First-principles data

| formula | symmetry | case | measured | functional | remark | result |
|---|---|---|---|---|---|---|
| TiMoCo3Pt3 | P-4m2, No. 115 | -1.5% (001) biaxial strain | - | PBEsol+DMFT | - | Sommerfeld constant 49.712 mJ/(mol K²) |
| La6TaO12 | R-3, No. 148 | - | - | r2SCAN meta-GGA | - | hull distance 50 meV/atom; cohesive energy (E_coh) 6.98 eV per atom; DOS at the Fermi level 0.52 per eV per atom; Sommerfeld parameter γ from the bare DOS at E_F 23.4 mJ/(mol K²); crystallographic density D_x 6.56 g/cm3; E_form (SOC) -3.527 eV per atom |
| Ba2NdSbO6 | R-3 | - | - | r2SCAN meta-GGA | - | vibrational entropy S_vib at T = 50 K 28 J/(mol K); vibrational entropy S_vib at T = 100 K 86 J/(mol K); vibrational entropy S_vib at T = 200 K 187 J/(mol K); vibrational entropy S_vib at T = 298 K 264 J/(mol K); vibrational entropy S_vib at T = 600 K 420 J/(mol K); vibrational entropy S_vib at T = 1000 K 543 J/(mol K) |
| MgVO(AsO4) | P212121, No. 19 | - | - | r2SCAN meta-GGA | - | isochoric molar heat capacity at 50 K 20.8 J/(mol K); isochoric molar heat capacity at 100 K 55.2 J/(mol K); isochoric molar heat capacity at 200 K 111.2 J/(mol K); isochoric molar heat capacity at 298 K 143.2 J/(mol K); isochoric molar heat capacity at 600 K 180.8 J/(mol K); isochoric molar heat capacity at 1000 K 192.0 J/(mol K) |
| NdNi2Bi2 | P4/nmm, No. 129 | - | - | r2SCAN meta-GGA | 4f levels left out | hull distance 127 meV/atom; DOS at the Fermi level 0.43 per eV per atom; Sommerfeld parameter γ from the bare DOS at E_F 5.05 mJ/(mol K²); crystallographic density D_x 10.45 g/cm3; E_form (SOC) -0.313 eV per atom |
| Sr2Zn3Ga4Sn | P-4m2, No. 115 | - | - | r2SCAN meta-GGA | - | hull distance 47 meV/atom; cohesive energy (E_coh) 2.66 eV per atom; DOS at the Fermi level 0.27 per eV per atom; Sommerfeld parameter γ from the bare DOS at E_F 6.5 mJ/(mol K²); crystallographic density D_x 6.02 g/cm3; E_form (SOC) -0.399 eV per atom |
| PtVMoS6 | Cm, No. 8 | under an applied pressure of 1 GPa | - | PBEsol+DMFT | - | Sommerfeld constant 8.172 mJ/(mol K²) |
| Li10BaMg2 | Fmmm | - | - | r2SCAN, harmonic | - | r2SCAN first phonon gap ω_top/ω_bottom (no gap = 1) 1; zero-point energy (r2SCAN) 35.8 meV/atom; r2SCAN vibrational entropy at 298 K 400 J/(mol K) |
| BiSb | R3m, No. 160 | - | BiSb (R-3m): density 8.392 g/cm³ (284.15 K, specific gravity of Bi-Sb alloy) | r2SCAN+rVV10 | - | cohesive energy (E_coh) 2.69 eV per atom; DOS at the Fermi level 0.02 per eV per atom; Sommerfeld parameter γ from the bare DOS at E_F 0.10 mJ/(mol K²); crystallographic density D_x 8.28 g/cm3 |
| NiSiP | F-43m | on the lattice of NiAlP | - | PBEsol+DMFT | - | Sommerfeld constant 4.050 mJ/(mol K²) |
| RbLaCuSe3 | Cmcm, No. 63 | - | - | r2SCAN+rVV10 | - | hull distance 102 meV/atom; cohesive energy (E_coh) 4.26 eV per atom; DOS at the Fermi level 0.39 per eV per atom; Sommerfeld parameter γ from the bare DOS at E_F 5.52 mJ/(mol K²); crystallographic density D_x 4.97 g/cm3 |
| NaIrSe2 | Fd-3m, No. 227 | temperature: 300 | - | PET-OMAD, anharmonic (SCPH), at 300 K, on a structure that the potential relaxed and DFT didn't | - | volume at room temperature from SCPH with a machine-learned potential 20.05 Å³/atom; vibrational entropy at 300 K by SCPH in a learned potential 135.2 J/(mol K) |
| BaMgTe2O7 | Ama2, No. 40 | - | - | r2SCAN meta-GGA | - | isochoric molar heat capacity at 50 K 40 J/(mol K); isochoric molar heat capacity at 100 K 91 J/(mol K); isochoric molar heat capacity at 200 K 167 J/(mol K); isochoric molar heat capacity at 298 K 209 J/(mol K); isochoric molar heat capacity at 600 K 254 J/(mol K); isochoric molar heat capacity at 1000 K 266 J/(mol K) |
| FrAu | Cmcm, No. 63 | - | - | r2SCAN meta-GGA | - | hull distance 0.0 meV/atom; DOS at the Fermi level 0.014 per eV per atom; Sommerfeld parameter γ from the bare DOS at E_F 0.06 mJ/(mol K²); crystallographic density D_x 8.40 g/cm3; E_form (SOC) -0.288 eV per atom |
| BaSr2Sn6 | P6/mmm, No. 191 | - | - | r2SCAN meta-GGA | - | hull distance 127 meV/atom; cohesive energy (E_coh) 3.31 eV per atom; DOS at the Fermi level 0.42 per eV per atom; Sommerfeld parameter γ from the bare DOS at E_F 8.82 mJ/(mol K²); crystallographic density D_x 5.54 g/cm3; E_form (SOC) -0.510 eV per atom |
| Ta3Nb3W4Mo4 | Cmmm, No. 65 | - | - | PBEsol+DMFT | - | Sommerfeld constant 18.90 mJ/(mol K²) |
| Pd14AgTe | Amm2 | - | - | r2SCAN meta-GGA | - | hull distance 45 meV/atom; cohesive energy (E_coh) 3.95 eV per atom; DOS at the Fermi level 1.15 per eV per atom; Sommerfeld parameter γ from the bare DOS at E_F 43.4 mJ/(mol K²); crystallographic density D_x 11.56 g/cm3; E_form (SOC) -0.041 eV per atom |
| Ca2MgIr2 | C2/c, No. 15 | - | - | r2SCAN meta-GGA | - | hull distance 49 meV/atom; cohesive energy (E_coh) 4.42 eV per atom; DOS at the Fermi level 0.48 per eV per atom; Sommerfeld parameter γ from the bare DOS at E_F 5.65 mJ/(mol K²); crystallographic density D_x 7.47 g/cm3; E_form (SOC) -0.376 eV per atom |
| La3GeS2 | Immm, No. 71 | - | - | r2SCAN+rVV10 | - | hull distance 0.0 meV/atom; cohesive energy (E_coh) 5.84 eV per atom; DOS at the Fermi level 0.33 per eV per atom; Sommerfeld parameter γ from the bare DOS at E_F 4.62 mJ/(mol K²); crystallographic density D_x 5.64 g/cm3 |
| NiGe2 | Cmce, No. 64 | - | - | r2SCAN, harmonic | - | r2SCAN vibrational entropy at 298 K 101.1 J/(mol K); r2SCAN maximum zone-center phonon frequency without the nonanalytic correction 260 cm^-1; largest imaginary phonon frequency (r2SCAN, given as negative, 0 if none) 0 cm^-1; lowest zone-centre optical mode frequency calculated with r2SCAN (negative if imaginary) 91 cm^-1; avg. phonon freq. (DFT, r2SCAN) 160 cm^-1; zero-point energy (r2SCAN) 29.7 meV/atom |
| amorphous germanium silicon oxide (Ge0.58Si0.42O2) | - | - | - | r2SCAN+rVV10 | a learned potential made the glass | vibrational entropy S_vib at room temperature 2.07 k_B per atom; E_ZPE 89.9 meV/atom |
| Ho2Cu2In | P4/mbm, No. 127 | - | - | r2SCAN meta-GGA | - | vibrational entropy S_vib at T = 50 K 33.5 J/(mol K); vibrational entropy S_vib at T = 100 K 91.0 J/(mol K); vibrational entropy S_vib at T = 200 K 167.5 J/(mol K); vibrational entropy S_vib at T = 298 K 215.5 J/(mol K); vibrational entropy S_vib at T = 600 K 301.5 J/(mol K); vibrational entropy S_vib at T = 1000 K 365.0 J/(mol K) |
| CoIr3Si2 | Pmc21, No. 26 | - | - | r2SCAN meta-GGA | - | hull distance 108 meV/atom; cohesive energy (E_coh) 6.36 eV per atom; DOS at the Fermi level 0.60 per eV per atom; Sommerfeld parameter γ from the bare DOS at E_F 8.46 mJ/(mol K²); crystallographic density D_x 14.74 g/cm3; E_form (SOC) -0.438 eV per atom |
| Sr2IrPtN | P4/mmm | - | - | r2SCAN meta-GGA | - | hull distance 69 meV/atom; cohesive energy (E_coh) 4.96 eV per atom; DOS at the Fermi level 0.19 per eV per atom; Sommerfeld parameter γ from the bare DOS at E_F 2.25 mJ/(mol K²); crystallographic density D_x 8.89 g/cm3; E_form (SOC) -0.680 eV per atom |